Simulation summary

With HSE06 + spin-orbit coupling, we obtain for monoclinic As4 Hf1 Pd4 Ti2 (No. 6) a lowest principal conductivity over scattering time at 300 K without doping of 9.6 ×10¹⁸ per Ω m s, a lowest principal conductivity over scattering time at 600 K without doping of 10 ×10¹⁸ per Ω m s and a lowest principal conductivity over scattering time at 900 K without doping of 11 ×10¹⁸ per Ω m s. With r²SCAN with HSE06 band edges, we obtain for Ti3Rh5 on AlGaN2(10-10) (remark: this method failed its lab check) an electron Schottky barrier of 2.07 eV and a hole Schottky barrier of 2.12 eV. Calculations on tetragonal Al1 Y8 (No. 139) with r²SCAN yield a density of states at the Fermi level of 1.06 per eV per atom. Calculations on the (170) surface of ScNiGa2 (Cmcm) (no spin) with r²SCAN yield an E$_{vac}$ − E$_{F}$ of 3.66 eV. Calculations on tetragonal B2 Rh5 Sc2 Ti1 (No. 127) with r²SCAN yield a K$_{0}$ of 215 GPa. With r²SCAN+rVV10, we obtain for rhombohedral I6 Rb1 Tl2 Y1 (No. 146) a zz component of the Rb electric-field-gradient tensor in its principal axis system of 1.78 ×10²¹ V/m², a (V$_{xx}$ − V$_{yy}$)/V$_{zz}$ at the Rb site of 0.00, an unsigned quadrupole coupling constant (QCC) of Rb of 5.76 MHz, a highest Rb NQR frequency of 2.88 MHz, a zz component of the Y electric-field-gradient tensor in its principal axis system of -0.36 ×10²¹ V/m² and a (V$_{xx}$ − V$_{yy}$)/V$_{zz}$ at the Y site of 0.00. Calculations on rhombohedral As2 Hg1 K2 Rb2 (No. 166) with HSE yield a calculated minimum direct band gap of 1.48 eV, a calculated E$_{gap}$ with SO coupling of 1.33 eV and a calculated minimum vertical band gap in the presence of SOC of 1.41 eV. With r²SCAN, we obtain for orthorhombic Eu3 La1 O16 V4 (No. 21) a formation energy of -3.05 eV atom⁻¹. With r²SCAN, we obtain for orthorhombic Hf1 Mo6 Nb1 (No. 38) a mean Hf Bader volume of 13.4 Å^3, a mean Nb Bader volume of 14.8 Å^3 and a mean Mo Bader volume of 17.2 Å^3. With r²SCAN+rVV10, we obtain for a CsCl-type NdCd(111)/cubic HfO$_{2}$(111) stack (remark: this method failed a lab check: work of separation) a separation work of 1.03 J m⁻². With r²SCAN + spin-orbit coupling, we obtain for p-type conduction in orthorhombic Al2 Ca5 Sb6 (No. 55) (remark: The undoped crystal's own electrons and holes change the coefficient by 10 μV/K or more up to 10¹⁹ per cm³ at 600 K and up to 10²⁰ at 900 K, and the second set's often at heavier doping and lower temperature too. Those values hang on the gap, and on giving electrons and holes the same relaxation time. r2SCAN usually makes a gap too narrow. HSE06 gives these bands a gap of 0.55 eV) a Seebeck coefficient (1e+18 cm⁻³ doping, 600 K) of 58 uV/K, a Seebeck coefficient (1e+19 cm⁻³ doping, 600 K) of 300 uV/K, a Seebeck coefficient (1e+20 cm⁻³ doping, 600 K) of 194 uV/K and a Seebeck coefficient (1e+21 cm⁻³ doping, 600 K) of 23 uV/K. With r²SCAN, we obtain for MgHfPdPt (F-43m) a ħω_p of 5.93 eV, a v$_{F}$,rms of 6.82 ×10⁵ m/s and a resistivity–mean free path product (ρλ) of 9.67 ×10⁻¹⁶ Ω m².